Within r2SCAN meta-GGA, ZnAl3 (space group Pm-3m, No. 221) is found to have a heat of formation of 0.0 eV/atom.
CaAgIn (space group Pnma, No. 62) was studied in r2SCAN meta-GGA, where its principal component of the electric field gradient at the calcium site equals 1.22 ×10²¹ V/m², its η_Q(Ca) equals 0.47, its abs(C_Q) for Ca equals 1.21 MHz, its highest zero-field quadrupole resonance frequency of the Ca nuclei equals 0.252 MHz, its principal component of the electric field gradient at the silver site equals 8.85 ×10²¹ V/m² and its η_Q(Ag) equals 0.01.
Within r2SCAN meta-GGA, L12 FeNi3 is found to have a L* (CIELAB colour) of 86, a CIELAB a* (+ red, − green) of 2, a CIE b* of 2 and a colour coordinate C* (CIELAB) of 2.
Within r²SCAN with HSE06 band edges, a missing Ta atom (v_Ta) in T-yttrium orthotantalate (in the growth that favours it most) is found to have a formation energy at the VBM for charge state -5 of 18.19 eV.
Within r2SCAN meta-GGA, Ag2BeSiSe4 (space group I-4, No. 82) (remark: no self-trapped carrier was found) is found to have a self-trapping energy E_ST of a hole of 0.00 eV.
Ti2BC (space group Cmcm, No. 63) was studied in r2SCAN meta-GGA, where its B_0 equals 226 GPa.
HfMoSn2S8 (space group C2/m, No. 12) was studied in MACE-MPA-0 (machine-learned potential), where its volume per atom equals 23 Å3/atom.
Zr3Fe2Pd2As4 (space group Pm, No. 6) was studied in r2SCAN meta-GGA, where its B_0 equals 122 GPa.
Within r2SCAN meta-GGA, Sr2CoAsN (space group P4/mmm, No. 123) is found to have a mean Bader effective charge Q_B of Sr of 1.41 e, a mean Bader effective charge Q_B of Co of 0.30 e, a mean Bader effective charge Q_B of As of -1.54 e and a mean Bader effective charge Q_B of N of -1.58 e.
Within r²SCAN + SOC, conduction-band electrons in ordered Hg0.5Cd0.5Se (space group P3m1, No. 156) (remark: The undoped crystal's own electrons and holes change the coefficient by 10 μV/K or more up to 10¹⁸ per cm³ at 600 K and up to 10¹⁹ at 900 K, and the second set's often at heavier doping and lower temperature too. Those values hang on the gap, and on giving electrons and holes the same relaxation time. r2SCAN usually makes a gap too narrow. HSE06 gives these bands a gap of 0.47 eV) is found to have a S at carrier concentration 1e+18 cm⁻³ and T = 900 K of -95 uV/K and a S at carrier concentration 1e+19 cm⁻³ and T = 900 K of -101 uV/K.
ZnSb2 (space group P21/c) was studied in r²SCAN+rVV10, where its elastic tensor component C44 equals 17.1 GPa, its elastic tensor component C55 equals 28.4 GPa, its elastic tensor component C66 equals 28.7 GPa, its elastic tensor component C15 equals -3.8 GPa, its elastic tensor component C25 equals 3.7 GPa and its elastic tensor component C35 equals 0.6 GPa.
Within r2SCAN meta-GGA, Li8AmO6 (space group R-3, No. 148) is found to have an effective density of states for holes at T = 300 K of 1.7e+20 per cm³, a separation of the two highest valence bands in the VBM spin channel of 0.50 eV and a depth of the opposite-spin valence-band top below the VBM of 1.93 eV.
Within DFT (PBEsol), NaIn3P2Te2 (space group P-4m2, No. 115) (-3% biaxial strain in the (001) plane) (remark: without LO-TO splitting) is found to have an ω_max(Γ) of 322 1/cm.
The Pd 3d level in Pd8Cu2Ag (space group C2/m, No. 12) (reference: palladium, in space group 225) was studied in r2SCAN meta-GGA, where its XPS binding energy referenced to E_F equals 335.17 eV, its core-level shift (CLS) equals 0.09 eV, its initial-state core-level shift equals -0.15 eV and its final-state contribution to the core-level shift equals 0.24 eV.
TaWIr10 (space group C2/m, No. 12) was studied in AM05+SOC, where its average DOS within approximately ±0.4 eV of the Fermi level equals 0.660 states/eV per atom.
Ge(BF4)2 (space group C2, No. 5) was studied in r²SCAN and r²SCAN+rVV10 (remark: signs depend on the cell's orientation), where its EO coefficient r61 equals 6.28 pm/V, its EO coefficient r41 equals -5.80 pm/V, its EO coefficient r43 equals 5.59 pm/V, its EO coefficient r63 equals -2.88 pm/V, its EO coefficient r32 equals 1.95 pm/V and its EO coefficient r22 equals 1.68 pm/V.